Calculations on Fe$_{5}$Rh [C2/m, #12] with r2SCAN + spin-orbit coupling yield a spin magnetization of 2.34 T.
With r2SCAN + spin-orbit coupling, we obtain for BaCo$_{2}$AsP [I4mm, #107] a spin magnetization of 0.14 T.
Calculations on V5Si3 [P63/mcm] with r2SCAN + spin-orbit coupling yield a spin magnetization of 0.21 T.
With r2SCAN + spin-orbit coupling, we obtain for Cr(PO$_{4}$)F [P$\bar{1}$, #2] a spin magnetization of 0.29 T.
With r2SCAN + spin-orbit coupling, we obtain for Mn$_{4}$Co$_{3}$Rh [I4/mmm, #139] a spin magnetization of 1.97 T.
Calculations on Ni$_{2}$Rh$_{3}$ [C2/m, #12] with r2SCAN + spin-orbit coupling yield a spin magnetization of 0.63 T.
With r2SCAN + spin-orbit coupling, we obtain for La$_{2}$CrRh$_{3}$As$_{4}$ [P$\bar{4}$m2, #115] a spin magnetization of 0.18 T.
Calculations on CrRuIr$_{2}$ [P4/mmm, #123] with r2SCAN + spin-orbit coupling yield a spin magnetization of 0.23 T.
Calculations on HfFeCo$_{2}$B [P4/mmm, #123] with r2SCAN + spin-orbit coupling yield a spin magnetization of 0.28 T.
Calculations on antiperovskite Mn3AgN [No. 221] with r2SCAN + spin-orbit coupling yield a spin magnetization of 1.96 T.
Calculations on Co$_{2}$Ni$_{9}$Ir [P4/mmm, #123] with r2SCAN + spin-orbit coupling yield a spin magnetization of 1.01 T.